Calculated properties

Nd₃Ag₄Sn₄ [Immm, orthorhombic]; r2SCAN (remark: 4f moments left out); total magnetic moment per formula unit: 0.00 μB
CrHf₄NbN₆ [P3̄m1, trigonal]; HSEsol (remark: another spin order may be lower); total magnetic moment per formula unit: 2.27 μB
NaYTa₂N₄ [P2/m, monoclinic]; PBE; total magnetic moment per formula unit: 0.00 μB
Co₆(P₃O₁₀)(P₂O₇)₂ [P2₁/m, monoclinic]; r2SCAN+U; total magnetic moment per formula unit: 0.00 μB
In₃SbTe₃ [Cm, monoclinic]; r2SCAN+rVV10; total magnetic moment per formula unit: 0.00 μB
KPdNp₂S₄ [Cmcm, orthorhombic]; r2SCAN; total magnetic moment per formula unit: 7.01 μB
MgMnGe₂N₄ [Cm, monoclinic]; LDA (remark: another spin order may be lower); total magnetic moment per formula unit: 4.85 μB
BaIn4I6 [I4/mmm]; r2SCAN+rVV10; total magnetic moment per formula unit: 0.00 μB
Mg₄CdIn₄Ga₂O₈(PO₄)₄ [C2/m, monoclinic]; r2SCAN+rVV10; total magnetic moment per formula unit: 0.00 μB
PdTeS [P212121]; r2SCAN+rVV10; total magnetic moment per formula unit: 0.00 μB
K2ReCl2F4 [Cmc21]; r2SCAN; total magnetic moment per formula unit: 0.00 μB
Pt₇Co₄ [P1̄, triclinic]; LDA (remark: another spin order may be lower); total magnetic moment per formula unit: 9.93 μB
Sc₃InS [Pnma, orthorhombic]; r2SCAN+rVV10; total magnetic moment per formula unit: 0.00 μB
PdCd₁₅Ge₈Si₈P₃₂ [I4̄, tetragonal]; r2SCANh; total magnetic moment per formula unit: 0.00 μB
AuZnAl [Fddd]; r2SCAN; total magnetic moment per formula unit: 0.00 μB
Sc4MnCo6Si [P-3m1]; r2SCAN+rVV10; total magnetic moment per formula unit: 2.50 μB
Mg₃Al₆Si₂C₈ [P2₁/c, monoclinic]; r2SCAN; total magnetic moment per formula unit: 0.00 μB
La₅Y [Cmmm, orthorhombic]; r2SCAN; total magnetic moment per formula unit: 0.00 μB
EuCl2 [Pnma]; r2SCAN; total magnetic moment per formula unit: 7.00 μB
Zr3Mn2Ni4 [P-1]; r2SCAN; total magnetic moment per formula unit: 5.2 μB
W₁₈MoNS₃₄ [P3m1, trigonal]; r2SCAN+rVV10 (remark: the magnetic order is undecided); total magnetic moment per formula unit: 3.00 μB
La2YMn3P3O3 [Pmmn]; r2SCAN; total magnetic moment per formula unit: 0.00 μB
CoAg₂ [I4/mmm, tetragonal]; PBEsol (remark: another spin order may be lower); total magnetic moment per formula unit: 1.68 μB
Mg₂ZnP₃H₃ [C2, monoclinic]; HSE06; total magnetic moment per formula unit: 0.00 μB